Computed values

AgAu7In2Sb2 (C2/m, monoclinic)
functional: r2SCAN
free-carrier plasma energy without interband screening: 5.53 eV
lowest of the three principal unscreened plasma energies: 3.73 eV
−Re(ε)/Im(ε) at a wavelength of 633 nm: 1.5
solar-weighted absorptance of an optically thick sample: 21 %
visible light transmittance of a 10 nm film: 27 %
hyperbolic window width: 0.00 eV

Mg3Ni9C2P (P-3m1, trigonal)
functional: r2SCAN
free-carrier plasma energy without interband screening: 2.88 eV
lowest of the three principal unscreened plasma energies: 2.51 eV
energy of the lowest plasmon mode: 16.99 eV
−Re(ε)/Im(ε) at a wavelength of 633 nm: 0.38
solar-weighted absorptance of an optically thick sample: 43 %
visible light transmittance of a 10 nm film: 37 %

SrAu4Sn12 (Im-3, cubic)
functional: r2SCAN
free-carrier plasma energy without interband screening: 3.07 eV
energy of the lowest plasmon mode: 12.58 eV
−Re(ε)/Im(ε) at a wavelength of 633 nm: 0.35
solar-weighted absorptance of an optically thick sample: 33 %
visible light transmittance of a 10 nm film: 15 %
average imaginary part of the interband relative permittivity (800–2500 nm): 54

Sc5MgAu6 (Immm, orthorhombic)
functional: r2SCAN
free-carrier plasma energy without interband screening: 4.69 eV
lowest of the three principal unscreened plasma energies: 4.03 eV
energy of the lowest plasmon mode: 11.92 eV
−Re(ε)/Im(ε) at a wavelength of 633 nm: 0.61
solar-weighted absorptance of an optically thick sample: 38 %
visible light transmittance of a 10 nm film: 54 %

ordered Hf0.8Zr0.2C (I4/m, tetragonal)
functional: r2SCAN
free-carrier plasma energy without interband screening: 3.57 eV
energy of the lowest plasmon mode: 16.34 eV
solar-weighted absorptance of an optically thick sample: 52 %
visible light transmittance of a 10 nm film: 33 %
hyperbolic window width: 0.00 eV
average imaginary part of the interband relative permittivity (800–2500 nm): 24

ZrFeGa (Imma)
functional: r2SCAN
free-carrier plasma energy without interband screening: 3.76 eV
lowest of the three principal unscreened plasma energies: 2.97 eV
energy of the lowest plasmon mode: 17.25 eV
solar-weighted absorptance of an optically thick sample: 44 %
visible light transmittance of a 10 nm film: 25 %
hyperbolic window width: 0.00 eV

Sc3Pd4Si4 (Immm, orthorhombic)
functional: r2SCAN
free-carrier plasma energy without interband screening: 3.06 eV
lowest of the three principal unscreened plasma energies: 2.39 eV
energy of the lowest plasmon mode: 17.24 eV
solar-weighted absorptance of an optically thick sample: 50 %
visible light transmittance of a 10 nm film: 24 %
hyperbolic window width: 0.00 eV

Pt8Zn2Ge (C2/m, monoclinic)
functional: r2SCAN
free-carrier plasma energy without interband screening: 3.74 eV
lowest of the three principal unscreened plasma energies: 3.53 eV
energy of the lowest plasmon mode: 22.33 eV
−Re(ε)/Im(ε) at a wavelength of 633 nm: 0.27
solar-weighted absorptance of an optically thick sample: 36 %
visible light transmittance of a 10 nm film: 20 %

La3IrZn (Fmmm, orthorhombic)
functional: r2SCAN
free-carrier plasma energy without interband screening: 2.67 eV
lowest of the three principal unscreened plasma energies: 2.41 eV
energy of the lowest plasmon mode: 11.33 eV
−Re(ε)/Im(ε) at a wavelength of 633 nm: 0.33
solar-weighted absorptance of an optically thick sample: 39 %
visible light transmittance of a 10 nm film: 25 %

Nb2V3W (R-3m)
functional: r2SCAN
free-carrier plasma energy without interband screening: 3.20 eV
lowest of the three principal unscreened plasma energies: 2.90 eV
energy of the lowest plasmon mode: 10.32 eV
solar-weighted absorptance of an optically thick sample: 39 %
visible light transmittance of a 10 nm film: 11 %
hyperbolic window width: 0.00 eV

La5ON4 (Immm, orthorhombic)
functional: r2SCAN
free-carrier plasma energy without interband screening: 3.33 eV
lowest of the three principal unscreened plasma energies: 2.98 eV
energy of the lowest plasmon mode: 1.30 eV
onset of interband transitions: 1.75 eV
optical transparency window width ΔE above the plasmon: 0.46 eV
solar-weighted absorptance of an optically thick sample: 67 %

PdCuGa5 (C2/c, monoclinic)
functional: r2SCAN
free-carrier plasma energy without interband screening: 4.35 eV
lowest of the three principal unscreened plasma energies: 4.19 eV
energy of the lowest plasmon mode: 13.91 eV
−Re(ε)/Im(ε) at a wavelength of 633 nm: 0.53
solar-weighted absorptance of an optically thick sample: 27 %
visible light transmittance of a 10 nm film: 12 %

BaSr2LaIn4 (R-3m)
functional: r2SCAN
free-carrier plasma energy without interband screening: 3.79 eV
energy of the lowest plasmon mode: 9.91 eV
−Re(ε)/Im(ε) at a wavelength of 633 nm: 0.43
solar-weighted absorptance of an optically thick sample: 38 %
visible light transmittance of a 10 nm film: 28 %
hyperbolic window width: 0.00 eV

Hf3Pd2Al4 (C2/m, monoclinic)
functional: r2SCAN
free-carrier plasma energy without interband screening: 3.23 eV
lowest of the three principal unscreened plasma energies: 2.81 eV
energy of the lowest plasmon mode: 15.89 eV
solar-weighted absorptance of an optically thick sample: 46 %
visible light transmittance of a 10 nm film: 27 %
hyperbolic window width: 0.00 eV

V3Fe (P4/mmm)
functional: r2SCAN
free-carrier plasma energy without interband screening: 5.24 eV
lowest of the three principal unscreened plasma energies: 4.93 eV
energy of the lowest plasmon mode: 10.77 eV
−Re(ε)/Im(ε) at a wavelength of 633 nm: 0.12
solar-weighted absorptance of an optically thick sample: 36 %
visible light transmittance of a 10 nm film: 17 %

ZrCu4Zn4 (I4/mmm)
functional: r2SCAN
free-carrier plasma energy without interband screening: 5.51 eV
lowest of the three principal unscreened plasma energies: 4.27 eV
energy of the lowest plasmon mode: 13.84 eV
−Re(ε)/Im(ε) at a wavelength of 633 nm: 0.18
solar-weighted absorptance of an optically thick sample: 35 %
visible light transmittance of a 10 nm film: 20 %

Mn3GeN (I4/mcm)
functional: r2SCAN
free-carrier plasma energy without interband screening: 3.31 eV
lowest of the three principal unscreened plasma energies: 3.00 eV
energy of the lowest plasmon mode: 16.11 eV
solar-weighted absorptance of an optically thick sample: 46 %
visible light transmittance of a 10 nm film: 27 %
hyperbolic window width: 0.00 eV

MnCo2Al4 (R-3m, rhombohedral)
functional: r2SCAN
free-carrier plasma energy without interband screening: 4.11 eV
lowest of the three principal unscreened plasma energies: 1.32 eV
energy of the lowest plasmon mode: 18.07 eV
−Re(ε)/Im(ε) at a wavelength of 633 nm: 0.10
solar-weighted absorptance of an optically thick sample: 47 %
visible light transmittance of a 10 nm film: 34 %

Ti2Ru5B4 (Pbam)
functional: r2SCAN
free-carrier plasma energy without interband screening: 2.46 eV
lowest of the three principal unscreened plasma energies: 1.72 eV
solar-weighted absorptance of an optically thick sample: 48 %
visible light transmittance of a 10 nm film: 16 %
hyperbolic window width: 0.16 eV
average imaginary part of the interband relative permittivity (800–2500 nm): 22

AgAu3 (Cmmm, orthorhombic)
functional: r2SCAN
free-carrier plasma energy without interband screening: 8.75 eV
lowest of the three principal unscreened plasma energies: 8.50 eV
−Re(ε)/Im(ε) at a wavelength of 633 nm: 8.0
solar-weighted absorptance of an optically thick sample: 19 %
visible light transmittance of a 10 nm film: 64 %
hyperbolic window width: 0.00 eV

MgNiCu (Imma)
functional: r2SCAN
free-carrier plasma energy without interband screening: 5.30 eV
lowest of the three principal unscreened plasma energies: 5.02 eV
energy of the lowest plasmon mode: 11.06 eV
−Re(ε)/Im(ε) at a wavelength of 633 nm: 0.64
solar-weighted absorptance of an optically thick sample: 31 %
visible light transmittance of a 10 nm film: 27 %

Y3NS2 (Immm)
functional: r2SCAN
free-carrier plasma energy without interband screening: 5.13 eV
lowest of the three principal unscreened plasma energies: 4.07 eV
energy of the lowest plasmon mode: 2.41 eV
optical transparency window width ΔE above the plasmon: 0.00 eV
−Re(ε)/Im(ε) at a wavelength of 633 nm: 0.90
solar-weighted absorptance of an optically thick sample: 43 %

Y4CuAl12 (Im-3m, cubic)
functional: r2SCAN
free-carrier plasma energy without interband screening: 3.75 eV
energy of the lowest plasmon mode: 14.90 eV
−Re(ε)/Im(ε) at a wavelength of 633 nm: 0.08
solar-weighted absorptance of an optically thick sample: 37 %
visible light transmittance of a 10 nm film: 15 %
average imaginary part of the interband relative permittivity (800–2500 nm): 42

Ba2Zn3In (Fmmm)
functional: r2SCAN
free-carrier plasma energy without interband screening: 3.30 eV
lowest of the three principal unscreened plasma energies: 2.62 eV
energy of the lowest plasmon mode: 9.36 eV
−Re(ε)/Im(ε) at a wavelength of 633 nm: 1.0
solar-weighted absorptance of an optically thick sample: 40 %
visible light transmittance of a 10 nm film: 58 %

PdPtAg (P3m1, trigonal)
functional: r2SCAN
free-carrier plasma energy without interband screening: 6.48 eV
lowest of the three principal unscreened plasma energies: 5.35 eV
energy of the lowest plasmon mode: 23.86 eV
−Re(ε)/Im(ε) at a wavelength of 633 nm: 0.78
solar-weighted absorptance of an optically thick sample: 28 %
visible light transmittance of a 10 nm film: 27 %

Y8C3Se3S (R-3m)
functional: r2SCAN
free-carrier plasma energy without interband screening: 2.56 eV
lowest of the three principal unscreened plasma energies: 2.11 eV
energy of the lowest plasmon mode: 16.49 eV
solar-weighted absorptance of an optically thick sample: 66 %
visible light transmittance of a 10 nm film: 48 %
hyperbolic window width: 0.00 eV

Ca3RhZn (Pmmn, orthorhombic)
functional: r2SCAN
free-carrier plasma energy without interband screening: 3.83 eV
lowest of the three principal unscreened plasma energies: 2.82 eV
energy of the lowest plasmon mode: 9.65 eV
−Re(ε)/Im(ε) at a wavelength of 633 nm: 0.44
solar-weighted absorptance of an optically thick sample: 39 %
visible light transmittance of a 10 nm film: 38 %

NbNi2Ir (P4/mmm, tetragonal)
functional: r2SCAN
free-carrier plasma energy without interband screening: 3.06 eV
energy of the lowest plasmon mode: 15.71 eV
solar-weighted absorptance of an optically thick sample: 37 %
visible light transmittance of a 10 nm film: 8 %
hyperbolic window width: 0.00 eV
average imaginary part of the interband relative permittivity (800–2500 nm): 39

Li2RhPtCd2In2 (P-4m2, tetragonal)
functional: r2SCAN
free-carrier plasma energy without interband screening: 6.95 eV
lowest of the three principal unscreened plasma energies: 6.76 eV
energy of the lowest plasmon mode: 11.65 eV
−Re(ε)/Im(ε) at a wavelength of 633 nm: 1.0
solar-weighted absorptance of an optically thick sample: 29 %
visible light transmittance of a 10 nm film: 47 %

BaYS2 (R3m, rhombohedral)
functional: r2SCAN+rVV10
free-carrier plasma energy without interband screening: 3.64 eV
lowest of the three principal unscreened plasma energies: 2.67 eV
energy of the lowest plasmon mode: 1.97 eV
onset of interband transitions: 0.54 eV
optical transparency window width ΔE above the plasmon: 0.00 eV
−Re(ε)/Im(ε) at a wavelength of 633 nm: 0.15

Y2Rh2Ir3B4 (Fmmm, orthorhombic)
functional: r2SCAN
free-carrier plasma energy without interband screening: 3.21 eV
lowest of the three principal unscreened plasma energies: 2.74 eV
energy of the lowest plasmon mode: 17.36 eV
solar-weighted absorptance of an optically thick sample: 49 %
visible light transmittance of a 10 nm film: 24 %
hyperbolic window width: 0.00 eV

Nb3C2P (P63/mmc, hexagonal)
functional: r2SCAN
free-carrier plasma energy without interband screening: 4.24 eV
lowest of the three principal unscreened plasma energies: 3.84 eV
energy of the lowest plasmon mode: 22.04 eV
−Re(ε)/Im(ε) at a wavelength of 633 nm: 0.15
solar-weighted absorptance of an optically thick sample: 36 %
visible light transmittance of a 10 nm film: 18 %